Calculated properties

r2SCAN+rVV10 run on C18H18CoN4O6 [P-1, triclinic] finished: mean Bader charge (N) = -1.33 e, mean Bader charge (H) = 0.25 e, mean Bader charge (Co) = 1.43 e, mean Bader charge (C) = 0.39 e, mean Bader charge (O) = -1.26 e
hybrid DFT (HSE06) run on sodium strontium chromium hydride NaSrCrH6 [F-43m, cubic] finished: theoretical band gap = 4.82 eV
r2SCAN+rVV10 with HSE06 band edges run on MgS(100) (Fm-3m)/Ca2Ge(100) (Pnma) interface, fit 2 finished: valence offset (film less substrate) = -3.55 eV, conduction offset (film less substrate) = -0.411 eV
r2SCAN+rVV10 with HSE06 band edges run on calcium magnesium arsenide Ca2MgAs2 [Cmc21, orthorhombic], substitutional lithium on the calcium site, 4a position (0, 0.03, 0), optimal growth conditions for forming this defect finished: formation energy with Fermi level at valence band top (charge +1) = 2.48 eV, formation energy with Fermi level at valence band top (charge 0) = 1.68 eV, formation energy with Fermi level at valence band top (charge -1) = 1.72 eV
DFT (r2SCAN) run on Fe5Al2SiB2 [Pm, monoclinic] finished: nearest neighbours (Fe–B) = 2.02 Å, nearest neighbours (Fe–Si) = 2.27 Å, nearest neighbours (Al–B) = 2.39 Å
DFT (LDA) run on intermetallic MgTi2Pd3 [P4/mmm, tetragonal] finished: theoretical band gap = 0.00 eV
DFT (r2SCAN) run on intermetallic Zr5Ir6In [Immm, orthorhombic] finished: unscreened plasma energy of free electrons = 3.79 eV, least unscreened plasma energy over polarisations = 2.71 eV, lowest plasmon = 13.65 eV, sunlight absorbed by an opaque piece = 43 %, daylight through a 10 nm film = 21 %, width of hyperbolic range = 0.00 eV
DFT (r2SCAN) run on ordered Sn1.5GeSi0.5N4 [R3m, rhombohedral], neutral missing germanium atom (6-fold site), supercell of 56 atoms (remark: doubtful: the moment doesn't fit the electron count, so bands are partly filled on this k-mesh) finished: net spin moment of the cell = 3.75 μB, largest spin moment on one atom = 0.550 μB
DFT (r2SCAN) run on potassium lithium zinc oxide KLiZnO2 [C2/m, monoclinic] finished: mean on site force constant (K) = 48 N/m, mean on site force constant (Li) = 97 N/m, mean on site force constant (Zn) = 180 N/m, mean on site force constant (O) = 148 N/m
DFT-PBEsol run on ordered Ga0.8Al0.2N [I-4m2, tetragonal], cell parameters taken from In4AlN5 finished: lowest optical phonon at the zone centre (negative if imaginary) = 98.13 cm⁻¹
r2SCAN shifted to the HSE06 gap run on KNb3O6(TeO3)2 [Pbcm, orthorhombic] finished: onset of direct absorption at 1 per μm = 4.20 eV, theoretical onset above band gap = 0.33 eV, onset of direct absorption at 10 per μm = 4.72 eV, direct absorption at 589 nm = 0.00 per μm, efficiency of an ideal solar cell 0.5 μm thick by direct absorption = 0.0 %
r2SCAN with HSE06 band edges run on ordered Sr0.5Ca1.5Ge [Pmc21, orthorhombic], hydrogen interstitial, in the growth environment that most promotes this defect finished: formation energy with Fermi level in mid gap = 0.58 eV
DFT (r2SCAN) run on silver aluminum sulfide AgAl5S8 [F-43m, cubic] finished: strongest Raman line = 471 cm-1, strongest Raman line percent of area = 44, strongest Raman line efficiency = 260 ×10⁻⁹ per cm per sr, total Raman efficiency = 590 ×10⁻⁹ per cm per sr, mean electronic permittivity = 5.95
r2SCAN+SOC run on barium palladium sulfide BaPd2S4 [P21/m, monoclinic] (remark: The undoped crystal's own electrons and holes change the coefficient by 10 μV/K or more up to 10¹⁸ per cm³ at 900 K, and the second set's often at heavier doping and lower temperature too. Those values hang on the gap, and on giving electrons and holes the same relaxation time. r2SCAN usually makes a gap too narrow. HSE06 gives these bands a gap of 1.78 eV) finished: undoped Seebeck coefficient (600 K) = -414 μV/K, undoped Seebeck coefficient (900 K) = -321 μV/K
DFT (r2SCAN) run on intermetallic SrSn4 [Cmcm, orthorhombic] finished: resistivity times mean free path along worst axis = 17.2 ×10⁻¹⁶ Ω m²
hybrid DFT (HSE06) run on CaZr2SeO8 [Cmmm] finished: theoretical smallest direct gap = 3.555 eV